Ni2Te4Br (space group C2/m) was studied in r2SCAN+rVV10, where its net moment equals 0.00 μB/formula unit. Within r²SCAN, RuNi3Cu4 (space group Cmm2) (remark: another spin order may be lower) is found to have a net moment of 2.83 μB/formula unit. Within r²SCAN, Ag<sub>2</sub>CsHg<sub>2</sub>La (space group P-3m1) is found to have a net moment of 0.00 μB/formula unit. Within HSE06, lithium antimonate (space group R-3) is found to have a net moment of 0.00 μB/formula unit. Within HSE06, La2CrCoO6 (space group R-3) is found to have a net moment of 7.0 μB/formula unit. GdNiSb (space group F-43m) was studied in PBE (remark: other calculations of this phase find no net moment), where its net moment equals 7.00 μB/formula unit. Zr4Co2In5 (space group P2/m) was studied in r2SCAN+rVV10, where its net moment equals 0.00 μB/formula unit. La<sub>5</sub>Li<sub>3</sub>Nb<sub>2</sub>O<sub>26</sub>Ti<sub>6</sub> (space group P2) was studied in r²SCAN, where its net moment equals 0.00 μB/formula unit. CoFeH<sub>2</sub>O<sub>4</sub> (space group P-1) was studied in r²SCAN, where its net moment equals 0.00 μB/formula unit. Cs<sub>2</sub>NaSb (space group Fm-3m) was studied in r2SCAN+rVV10, where its net moment equals 0.00 μB/formula unit. Within r²SCAN, PbTh2O4F2 (space group P-3m1) is found to have a net moment of 0.00 μB/formula unit. Within r²SCAN, B<sub>24</sub>Mo<sub>8</sub>Pt<sub>3</sub>Sc<sub>2</sub>Ti<sub>11</sub> (space group Pmmm) is found to have a net moment of 0.00 μB/formula unit.